Calculated properties

formula; space group; system; theory; remark; result
Li₂Sr₂Al(PO₄)₃; #14; -; DFT-r2SCAN; -; "hole effective mass at 2° from the a axis 9.0 m0; hole effective mass at 2° from the normal to the ab plane 12 m0"
intermetallic ZnSn₂; #225; -; optB88-vdW; -; formation energy from the elements 0.07 eV atom⁻¹
La(OH)Se; P21/m; -; r²SCAN shifted to the HSE06 gap; -; "refractive index extrapolated to infinite wavelength 2.21; optical dielectric constant 4.87; refractive index n (λ = 589 nm) 2.32; Δn(λ → ∞) 0.233; birefringence Δn at 589 nm 0.292; constringence 14"
Sr₂Cu₄BiSb₃ (strontium copper bismuth antimonide); #115; -; DFT-r2SCAN; -; "Sr 4d projected DOS at the Fermi level (states/eV per Sr atom) 0.19; Cu 3d projected DOS at the Fermi level (states/eV per Cu atom) 0.13; Bi 6s projected DOS at the Fermi level (states/eV per Bi atom) 0.036; Bi 6p projected DOS at the Fermi level (states/eV per Bi atom) 0.52; Sb 5s projected DOS at the Fermi level (states/eV per Sb atom) 0.031; Sb 5p projected DOS at the Fermi level (states/eV per Sb atom) 0.41"
Bi₆FeNb₃O₁₈ (bismuth iron niobium oxide); #1; -; DFT-HSE06; -; theoretical energy gap 3.64 eV
intermetallic MoNi₁₂Cu₃; #123; -; DFT-r2SCAN; -; net magnetic moment μ 0.00 μB per atom
Bi5Os2O12; C2/m; 189Os Mössbauer spectrum; DFT-r2SCAN; -; isomer shift δ at the Os site referred to the iridium-189 source 0.46 mm/s
YNiGe₂ (yttrium nickel germanide); #71; -; DFT-r2SCAN; -; bulk resistivity times mean free path along the axis where the product is largest 29.0 ×10⁻¹⁶ Ω m²
Fe₃Te₂ (iron telluride); #72; -; r²SCAN+rVV10; -; "Fe 3d projected DOS at the Fermi level (states/eV per Fe atom) 0.41; Te 5s projected DOS at the Fermi level (states/eV per Te atom) 0.006; Te 5p projected DOS at the Fermi level (states/eV per Te atom) 0.45"
Mn3Cr5Fe3Si5; R3m; -; DFT-PBEsol; doubtful; net magnetic moment μ 0.01 μB per atom
CuGaAl₄Se₈ (copper gallium aluminum selenide); #111; -; DFT-r2SCAN; -; highest infrared-active longitudinal optical mode frequency 424 cm^-1
intermetallic TaRu₂Zn; #123; -; DFT-r2SCAN; -; "CIE L* 77; color coordinate a* -1; b* -4; chroma C* 4"
Cm; #225; -; DFT-r2SCAN; -; "Cm-6d N(E_F) in states per eV per Cm atom 0.87; Cm-5f N(E_F) in states per eV per Cm atom 0.14"
Fm-3m MgO(100) on Fm-3m Ir(100); -; -; r²SCAN+rVV10; this method missed its lab check; out-of-plane optical permittivity ε_∞,⊥ of the film 3.02
C₁₇H₂₂N₂O₂; #1; -; r²SCAN+rVV10; -; "energy above the hull (EAH) 105 meV per atom; cohesive energy (E_coh) 4.80 eV atom⁻¹; ρ 1.34 g/cc"
Ba₂CaB₆O₁₂; #148; -; DFT-r2SCAN; -; "optical dielectric constant 2.75; lattice contribution to the static dielectric constant 4.45; index of refraction (n) 1.66; birefringence magnitude 0.121; reflectivity below the band gap 0.061; electronic contribution to the polarizability 23.0 Å³ per formula unit"